Simulation summary

Calculations on Ag2As2BaSr in P-3m1, #164 with r2SCAN+rVV10 yield a CV,m at 50 K of 75.0 J/(mol K), a CV,m at 100 K of 120.6 J/(mol K), a CV,m at 200 K of 141.0 J/(mol K), a CV,m at 298 K of 145.8 J/(mol K), a CV,m at 600 K of 148.8 J/(mol K) and a CV,m at 1000 K of 149.4 J/(mol K).
With PBEsol+DMFT, we obtain for the (110) facet of Fe2NbV in P4/mmm, #123 (5.9 Å thick) a γel of 27.256 mJ/(mol K²).
As measured, CaMoO4 (I41/a) has a linear thermal expansion coefficient of 15.9 10⁻⁶/K (scheelite, polycrystal, 298 to 1123 K, dilatometry), a Grüneisen parameter of 0.884 (293 K, Hill average from single-crystal elastic constants), a heat capacity of 114.3 J/(mol K) (single crystal, 298 K) and a standard entropy of 29.3 cal/(mol K) (298 K). Calculations on scheelite-type calcium molybdate (CaMoO4) with PET-OMAD-S (machine-learned potential) yield a directionally averaged linear coefficient of thermal expansion (CTE) at 300 K of 14.74 10⁻⁶/K, an overall Grueneisen parameter (T = 300 K) of 1.442, a constant-pressure heat capacity (Cp) at 300 K of 116.34 J/(mol K) and a third-law entropy at 298.15 K of 124.92 J/(mol K).
With r2SCAN+rVV10, we obtain for La4Ni3Sb8 in I-42m, #121 an E_hull of 15 meV/atom, a cohesive energy of 4.51 eV per atom, a DOS at the Fermi level of 0.52 per eV per atom, a band value of the electronic specific heat coefficient of 18.6 mJ/(mol K²), a density of 7.35 g/cc and an energy of formation including the spin-orbit interaction of -0.912 eV per atom.
With r2SCAN meta-GGA, we obtain for Ga4Y3Zn4 in Immm, #71 an E_hull of 0.0 meV/atom, a cohesive energy of 3.31 eV per atom, a DOS at the Fermi level of 0.21 per eV per atom, a band value of the electronic specific heat coefficient of 5.4 mJ/(mol K²) and a density of 6.47 g/cc.
Calculations on Fe2Hf3Ni in P4/mmm, #123 with PBEsol+DMFT yield a γel of 14.328 mJ/(mol K²).
Calculations on Y5Au4In in P4/mmm with r2SCAN meta-GGA yield an E_hull of 37 meV/atom, a cohesive energy of 4.52 eV per atom, a DOS at the Fermi level of 0.58 per eV per atom, a band value of the electronic specific heat coefficient of 13.6 mJ/(mol K²), a density of 9.41 g/cc and an energy of formation including the spin-orbit interaction of -0.877 eV per atom.
With r2SCAN+rVV10, we obtain for BiAl2Se4 in P4/nnc a CV,m at 50 K of 61.6 J/(mol K), a CV,m at 100 K of 107.8 J/(mol K), a CV,m at 200 K of 147.0 J/(mol K), a CV,m at 298 K of 160.3 J/(mol K), a CV,m at 600 K of 170.8 J/(mol K) and a CV,m at 1000 K of 172.9 J/(mol K).